| Crystal | Space group | Method | Result |
|---|---|---|---|
| SrGd2PtO5 | P4/mbm, no. 127 | r2SCAN | quadrupole coupling size (Gd) 268 MHz; highest NQR line (Gd) 138 MHz |
| Ba(ClO3)2·H2O | C2/c, no. 15 | r2SCAN | quadrupole coupling size (H) 0.276 MHz; highest NQR line (H) 0.216 MHz; field gradient Vzz (Cl) -29.0 ×10²¹ V/m²; field gradient's asymmetry (Cl) 0.00; quadrupole coupling size (Cl) 57.2 MHz; highest NQR line (Cl) 28.6 MHz |
| BaCa2Zn2Sn2 | R-3m, no. 166 | r2SCAN | quadrupole coupling size (Ca) 0.735 MHz; highest NQR line (Ca) 0.157 MHz; field gradient Vzz (Zn) 0.39 ×10²¹ V/m²; field gradient's asymmetry (Zn) 0.00; quadrupole coupling size (Zn) 1.15 MHz; highest NQR line (Zn) 0.344 MHz |
| M'-gadolinium orthotantalate | - | r2SCAN | quadrupole coupling size (Ta) 2193 MHz; highest NQR line (Ta) 467 MHz |
| Sc2Ir4AlSi3 | P-4m2, no. 115 | r2SCAN | quadrupole coupling size (Al) 2.48 MHz; highest NQR line (Al) 0.743 MHz |
| LiRuF6 | R-3 | r2SCAN | quadrupole coupling size (Ru) 4.40 MHz; highest NQR line (Ru) 1.32 MHz; field gradient Vzz (F) 14.4 ×10²¹ V/m²; field gradient's asymmetry (F) 0.05 |
| SrAs2O6 | P-31m, no. 162 | r2SCAN | quadrupole coupling size (As) 7.55 MHz; highest NQR line (As) 3.77 MHz; field gradient Vzz (O) -10.9 ×10²¹ V/m²; field gradient's asymmetry (O) 0.95; quadrupole coupling size (O) 6.78 MHz; highest NQR line (O) 1.81 MHz |
| CoZnSb | Pnma, no. 62 | r2SCAN | quadrupole coupling size (Zn) 16.5 MHz; highest NQR line (Zn) 4.54 MHz; field gradient Vzz (Sb) -7.74 ×10²¹ V/m²; field gradient's asymmetry (Sb) 0.67; quadrupole coupling size (Sb) 102 MHz; highest NQR line (Sb) 28.4 MHz |